Simulation summary

GdNiO$_{3}$ (Pnma), $\mathrm{V_{Gd}}^{0}$, under gadolinium-rich conditions by r2SCAN+U → energy of formation with atoms fixed at their unrelaxed positions 13.97 eV
PrNiIn4 (Cmcm), neutral Ni vacancy, Ni-rich by r²SCAN → energy of formation with atoms fixed at their unrelaxed positions 0.81 eV, change in total magnetization ΔM (4f moments not counted) 0.0 μB
LaCuAl$_{3}$ (I4mm), $\mathrm{V_{La}}^{0}$, under lanthanum-rich conditions by r²SCAN → energy of formation with atoms fixed at their unrelaxed positions 4.77 eV, change in total magnetic moment 0.0 μB
γ-Co$_{2}$Zn$_{11}$, $\mathrm{V_{Co}}^{0}$, under cobalt-rich conditions by r²SCAN → energy of formation with atoms fixed at their unrelaxed positions 0.86 eV, change in total magnetic moment -1.5 μB
BaCo$_{2}$Ge$_{2}$ (I4/mmm), $\mathrm{V_{Co}}^{0}$, under cobalt-rich conditions by r²SCAN → energy of formation with atoms fixed at their unrelaxed positions 1.01 eV, change in total magnetic moment 0.8 μB
YNiIn2 (Cmcm), neutral Ni vacancy, Ni-rich by r²SCAN → energy of formation with atoms fixed at their unrelaxed positions 1.18 eV, change in total magnetic moment 0.0 μB
CaMg$_{3}$(CO$_{3}$)$_{4}$ (R32), $\mathrm{V_{Mg}}^{0}$, under magnesium-rich conditions by r²SCAN → energy of formation with atoms fixed at their unrelaxed positions 10.45 eV, change in total magnetic moment 2 μB
SnGe2Si (I-42d), neutral Si vacancy, Si-rich by r²SCAN → energy of formation with atoms fixed at their unrelaxed positions 3.26 eV, change in total magnetic moment 0.0 μB
Ca14Si19 (R-3c), neutral Ca vacancy, site 6b at 0 0 0, Ca-rich by r²SCAN → energy of formation with atoms fixed at their unrelaxed positions 2.37 eV
Bi2AsS2 (C2/m), neutral Bi vacancy, site 4i at 0.27 0 0.83, Bi-rich by r2SCAN+rVV10 (remark: ends as another defect, in which one As atom has moved into the empty site) → energy of formation with atoms fixed at their unrelaxed positions 2.95 eV
BaAg$_{2}$CuV$_{2}$O$_{8}$ (P$\bar{1}$), $\mathrm{v_{Ba}}^{0}$, under barium-rich conditions by r²SCAN → energy of formation with atoms fixed at their unrelaxed positions 10.33 eV
LaP$_{5}$ (P2$_{1}$/m), $\mathrm{V_{P}}^{0}$, Wyckoff position 2e at (0.56, 0.25, 0.34), P-rich limit by r²SCAN → energy of formation with atoms fixed at their unrelaxed positions 1.79 eV
CaAl$_{2}$O(BO$_{3}$)$_{2}$ (R$\bar{3}$c), $\mathrm{V_{Ca}}^{0}$, under calcium-rich conditions by r²SCAN → energy of formation with atoms fixed at their unrelaxed positions 12.35 eV, change in total magnetic moment 2 μB
Sr5Ir3O12 (P-62m), neutral Sr vacancy, site 3f at 0.28 0 0, Sr-rich by r²SCAN → energy of formation with atoms fixed at their unrelaxed positions 6.78 eV, change in total magnetic moment 0.1 μB
orthorhombic PdSn, $\mathrm{V_{Pd}}^{0}$, under palladium-rich conditions by r²SCAN → energy of formation with atoms fixed at their unrelaxed positions 1.63 eV, change in total magnetic moment 0.0 μB
Ba$_{3}$Ti$_{3}$O$_{6}$(BO$_{3}$)$_{2}$ (P$\bar{6}$2m), $\mathrm{V_{O}}^{0}$, 3f site (0.74, 0, 0), under O-rich conditions by r²SCAN → energy of formation with atoms fixed at their unrelaxed positions 6.16 eV, change in total magnetic moment 0.0 μB
BaLaGaO4 (P212121), neutral Ga vacancy, Ga-rich by r²SCAN → energy of formation with atoms fixed at their unrelaxed positions 9.28 eV, change in total magnetic moment 1 μB
Ta$_{3}$Ga$_{2}$ (P4/mbm), $\mathrm{V_{Ta}}^{0}$, 4h position, fractional coordinates 0.18, 0.68, 0.5, under tantalum-rich conditions by r²SCAN → energy of formation with atoms fixed at their unrelaxed positions 3.79 eV, change in total magnetic moment 0.0 μB
Gd$_{2}$Mo$_{3}$O$_{12}$ (P$\bar{4}$2$_{1}$m), $\mathrm{V_{O}}^{0}$, 8f (0.0, 0.23, 0.7), under oxygen-rich growth conditions by r²SCAN → energy of formation with atoms fixed at their unrelaxed positions 5.52 eV, change in total magnetic moment 0.0 μB
YPt4In4 (P63/mmc), neutral Y vacancy, Y-rich by r²SCAN → energy of formation with atoms fixed at their unrelaxed positions 5.23 eV
SrMo2O5(SeO3)2 (P-1), neutral O vacancy, site 2i at 0.17 0.48 0.34, O-rich by r2SCAN+rVV10 → energy of formation with atoms fixed at their unrelaxed positions 2.82 eV, change in total magnetic moment 0.0 μB
LiNbO3-type ZnTiO$_{3}$ (R3c), $\mathrm{V_{O}}^{0}$, under oxygen-rich conditions by r²SCAN → energy of formation with atoms fixed at their unrelaxed positions 5.85 eV, change in total magnetic moment 0.0 μB
Y$_{8}$SiTe$_{3}$Se$_{3}$ (R$\bar{3}$m), $\mathrm{V_{Se}}^{0}$, under selenium-rich conditions by r2SCAN+rVV10 → energy of formation with atoms fixed at their unrelaxed positions 4.80 eV
ZrP$_{2}$ (Pnma), $\mathrm{V_{P}}^{0}$, 4c site (0.11, 0.25, 0.46), under P-rich conditions by r²SCAN → energy of formation with atoms fixed at their unrelaxed positions 1.30 eV, change in total magnetic moment 0.0 μB